With rev-vdW-DF2, we obtain for In3GaTeSe3 (Cm) a unit-cell volume of 480.0 Å³ and a number of formula units Z of 2. With r2SCAN+D4, we obtain for α-sodium vanadium trioxide a volume of the conventional unit cell of 544.8 Å³ and a number of formula units Z of 8. With PET-MAD-S 1.6 (machine-learned potential), we obtain for Ga2ZnSTe2Se (P1) a unit-cell volume (Z = 1) of 187.1 Å³. Calculations on GaNi2Ti (P4/mmm) with vdW-DF-C09 yield a cell volume V of 50.53 Å³ and a number of formula units Z of 1. Calculations on Os2Ta2HfB2 (Cmmm) with DFT (r2SCAN) yield a cell volume (Z = 2) of 185.9 Å³. With DFT-PBEsol, we obtain for Al2CuCo (R3m) a unit cell volume (hexagonal axes) of 155.9 Å³, a number of formula units Z of 3 and a volume per atom of 12.99 Å³. With r2SCAN+SOC, we obtain for Al2InAsSb2 (Cm) a volume of the conventional unit cell of 345.6 Å³ and a number of formula units Z of 2. With hybrid DFT (HSE06), we obtain for Ga3InBP5 (R3m) a cell volume V (hexagonal axes) of 586.5 Å³, a number of atoms in the cell of 30 and a volume per atom of 19.55 Å³.